{"compound": "Sn2SeS3", "space_group": "R-3m", "method": "B1WC", "cell volume (hexagonal axes) [Å³]": 852.3, "number of atoms in the cell": 36}
{"compound": "In3PAsSb", "space_group": "Cm", "method": "GGA-PBEsol", "cell volume [Å³]": 350.2, "number of formula units Z": 2}
{"compound": "Co2Ir2Ru", "space_group": "P-3m1", "method": "SevenNet-l3i5 (machine-learned potential)", "cell volume [Å³]": 65.39, "number of formula units Z": 1}
{"compound": "AlCuNiTi", "space_group": "P63mc", "method": "PET-OMat-S (machine-learned potential)", "cell volume [Å³]": 109.6, "number of formula units Z": 2}
{"compound": "Rh3CoSb8", "space_group": "P1", "method": "PET-OMat-S (machine-learned potential)", "cell volume (Z = 1) [Å³]": 264.3, "volume per atom [Å³]": 22.02}
{"compound": "LiO", "space_group": "P42/mmc", "method": "AM05", "cell volume (4 atoms) [Å³]": 42.91}
{"compound": "Ga6TeSSe", "space_group": "Cm", "method": "PET-OMat-S (machine-learned potential)", "cell volume [Å³]": 422.0, "number of atoms in the cell": 18}
{"compound": "CoRh", "space_group": "R-3m", "method": "GGA-PBEsol", "cell volume (hexagonal axes) [Å³]": 73.22, "number of formula units Z": 3}
{"compound": "Ga7AlTeSe7", "space_group": "P3m1", "method": "MACE-MPA-0+D3(BJ) (machine-learned potential)", "cell volume (16 atoms) [Å³]": 403.5}
{"compound": "RhHfP", "space_group": "F-43m", "method": "r²SCAN", "cell volume [Å³]": 208.6, "number of atoms in the cell": 12}
{"compound": "wakefieldite (VYO4)", "method": "PET-OMAD-S (machine-learned potential)", "cell volume (24 atoms) [Å³]": 315.2, "volume per atom [Å³]": 13.13}
{"compound": "LaMg2Cu2", "space_group": "I4/mmm", "method": "r²SCAN", "cell volume (Z = 2) [Å³]": 210.7}
{"compound": "Mn4HgO8", "space_group": "C2/m", "method": "MACE-MPA-0 (machine-learned potential)", "remark": "doubtful", "cell volume [Å³]": 546.0, "number of atoms in the cell": 26, "volume per atom [Å³]": 21.00}
{"compound": "Ir7Gd3B2", "space_group": "R-3m", "method": "r²SCAN", "cell volume (hexagonal axes) [Å³]": 570.2, "number of formula units Z": 3, "volume per atom [Å³]": 15.84}
{"compound": "Sr2Ag2ZrSe2S3", "space_group": "C2/m", "method": "SevenNet-0+D3(BJ) (machine-learned potential)", "cell volume [Å³]": 458.7, "number of formula units Z": 2, "volume per atom [Å³]": 22.94}
{"compound": "LiZrO5P", "space_group": "C2/c", "method": "r²SCAN", "cell volume [Å³]": 403.2, "number of formula units Z": 4}
{"compound": "Ag3Ni", "space_group": "P63/mmc", "method": "SevenNet-l3i5 (machine-learned potential)", "cell volume (Z = 2) [Å³]": 130.3, "volume per atom [Å³]": 16.28}
{"compound": "Cu7AgO4", "space_group": "R-3m", "method": "GGA-PBEsol", "cell volume (hexagonal axes) [Å³]": 474.0, "number of formula units Z": 3, "volume per atom [Å³]": 13.17}
{"compound": "GaNCl", "space_group": "C2/m", "method": "rVV10", "cell volume [Å³]": 315.6, "number of formula units Z": 4}
{"compound": "WSeTe", "space_group": "P63mc", "method": "r2SCAN+D3(BJ)", "cell volume (6 atoms) [Å³]": 136.9}
{"compound": "Bi2CdBa", "space_group": "I4/mmm", "method": "r²SCAN", "cell volume [Å³]": 549.8, "number of atoms in the cell": 16}
{"compound": "K3BAs2", "space_group": "C2/c", "method": "HSE", "cell volume [Å³]": 757.6, "number of formula units Z": 4}
{"compound": "In2Ga2S3Se", "space_group": "P3m1", "method": "PBE+D3(BJ)", "cell volume [Å³]": 196.4, "number of formula units Z": 1}
{"compound": "N-Nb2O5", "space_group": "C2/m", "method": "r²SCAN", "cell volume [Å³]": 1584, "number of formula units Z": 16}
{"compound": "AlGaIn2AsP3", "space_group": "Cm", "method": "GFN1-xTB (tight binding)", "cell volume [Å³]": 379.8, "number of formula units Z": 2}
{"compound": "HfFeAuSi2", "space_group": "I-4m2", "method": "r²SCAN", "cell volume [Å³]": 148.5, "number of formula units Z": 2}
{"compound": "TlLa3", "space_group": "Pm-3m", "method": "PET-OMat-S (machine-learned potential)", "cell volume (Z = 1) [Å³]": 131.1}
{"compound": "LiNO2", "space_group": "Imm2", "method": "GGA-PBEsol", "cell volume (8 atoms) [Å³]": 80.55}
{"compound": "HfMgO3", "space_group": "R3c", "method": "HSE", "cell volume (hexagonal axes) [Å³]": 341.1, "number of formula units Z": 6, "volume per atom [Å³]": 11.37}
{"compound": "Ti2Sm2O5S2", "space_group": "I4/mmm", "method": "r²SCAN", "cell volume (Z = 2) [Å³]": 335.9}
{"compound": "YZn2Ga2", "space_group": "I4/mmm", "method": "r2SCAN+SOC", "cell volume [Å³]": 179.3, "number of atoms in the cell": 10}
{"compound": "Ta6MoW4Co", "space_group": "Imm2", "method": "GGA-PBEsol", "cell volume [Å³]": 386.1, "number of formula units Z": 2}